Calculated properties

| crystal | symmetry | theory | remark | result |
|---|---|---|---|---|
| intermetallic MgPt | P4/mmm, tetragonal | r²SCAN | - | volume of the unit cell 30.90 Å³; number of atoms in the cell 2 |
| Ba2SrS3 | P-3m1 | r²SCAN | - | volume of the unit cell 187.4 Å³; number of atoms in the cell 6; volume per atom 31.23 Å³ |
| hexagonal Ag2O | P-3m1 | MACE-MPA-0 (machine-learned potential) | - | volume of the unit cell 43.51 Å³; number of atoms in the cell 3; volume per atom 14.50 Å³ |
| tantalum monophosphide | I41md, tetragonal | r²SCAN | - | volume of the unit cell (8 atoms) 126.0 Å³ |
| potassium thallium chloride (KTlCl4) | I41/a, tetragonal | HSE06 | - | volume of the unit cell 773.1 Å³; number of atoms in the cell 24; volume per atom 32.21 Å³ |
| T′-La2CuO4 | I4/mmm | PBEsol | - | volume of the unit cell (Z = 2) 196.1 Å³ |
| potassium sodium nickel oxide (K2NaNi3O6) | P2/m, monoclinic | r²SCAN+U | - | volume of the unit cell (12 atoms) 157.4 Å³ |
| K2ZnH4 | Pnma | r²SCAN | - | volume of the unit cell 453.6 Å³; number of atoms in the cell 28; volume per atom 16.20 Å³ |
| PdAuAgIn2 | P3m1 | LDA | - | volume of the unit cell (5 atoms) 96.28 Å³; volume per atom 19.26 Å³ |
| intermetallic LaMgAuSn | F-43m, cubic | r²SCAN | - | volume of the unit cell 400.6 Å³; number of atoms in the cell 16; volume per atom 25.04 Å³ |
| strontium lithium oxide (SrLi2O2) | I41/amd, tetragonal | PBEsol | - | volume of the unit cell 268.8 Å³; number of formula units Z 4 |
| palladium cobalt silicide (PdCoSi2) | P21, monoclinic | PBEsol | - | volume of the unit cell (8 atoms) 97.43 Å³ |
| intermetallic Fe2ReAl | P4/mmm, tetragonal | r²SCAN | - | volume of the unit cell 51.44 Å³; number of atoms in the cell 4 |
| cobalt germanide (Co3Ge2) | R-3m, rhombohedral | r²SCAN | - | volume of the unit cell (hexagonal axes) 389.3 Å³; number of formula units Z 6 |
| Ni5Ge2Si3 | P4/mmm, tetragonal | PBEsol | - | volume of the unit cell (10 atoms) 117.4 Å³ |
| intermetallic VAg3Cu2 | P4/mmm, tetragonal | PET-MAD-S 1.6 (machine-learned potential) | not the ground state | volume of the unit cell 88.41 Å³; number of atoms in the cell 6 |
| lacunar spinel GaV4Se8 | F-43m, cubic | revPBE | - | volume of the unit cell (52 atoms) 1102 Å³; volume per atom 21.20 Å³ |
| intermetallic Ni2CuGa | I-4m2, tetragonal | PBEsol | - | volume of the unit cell (Z = 2) 90.23 Å³ |
| Rh2Pt3In6 | P4/mmm | PBE | - | volume of the unit cell 208.6 Å³; number of atoms in the cell 11; volume per atom 18.96 Å³ |
| zirconium disulphide | P-3m1, trigonal | vdW-DF-cx | - | volume of the unit cell (Z = 1) 65.29 Å³ |
| Hf3Se2Te4 | P-3m1 | r²SCAN+D3(BJ) | - | volume of the unit cell 259.4 Å³; number of atoms in the cell 9 |
| CaCuScTeSe2 | Cmcm | r²SCAN | - | volume of the unit cell (Z = 4) 572.4 Å³ |
| gold indium telluride (AuInTe2) | P1, triclinic | PBEsol | - | volume of the unit cell 237.7 Å³; number of formula units Z 2 |
| Ir | I4/mmm | PET-OMat-S (machine-learned potential) | - | volume of the unit cell (2 atoms) 29.95 Å³ |
| Tl3SF | Pnma, orthorhombic | r²SCAN+rVV10 | - | volume of the unit cell 522.6 Å³; number of atoms in the cell 20 |
| Ta4Ir | I4/m | PET-OMAD-S (machine-learned potential) | - | volume of the unit cell (10 atoms) 168.5 Å³ |
| vanadium manganese nickel arsenide (VMnNi2As2) | P-4m2, tetragonal | r²SCAN | - | volume of the unit cell (Z = 1) 88.02 Å³ |
| zinc telluride | P6422, hexagonal | MACE-MPA-0 (machine-learned potential) | - | volume of the unit cell (6 atoms) 159.4 Å³ |
| Na2GaBO4 | I-4, tetragonal | r²SCAN | - | volume of the unit cell 169.5 Å³; number of formula units Z 2 |
| intermetallic CaScCu2Pb2 | P-3m1, trigonal | LDA | - | volume of the unit cell (6 atoms) 124.1 Å³ |
| titanium telluride (Ti5Te4) | I4/m, tetragonal | r²SCAN+rVV10 | - | volume of the unit cell 403.7 Å³; number of atoms in the cell 18 |
| intermetallic Co3CuAl4 | Im-3m, cubic | r²SCAN | - | volume of the unit cell (16 atoms) 188.5 Å³; volume per atom 11.78 Å³ |